Crystal & Symmetry & Functional & net magnetization [μB per atom] \\
\hline
RbSiAsTe & P63mc & DFT (r2SCAN) & 0.00 \\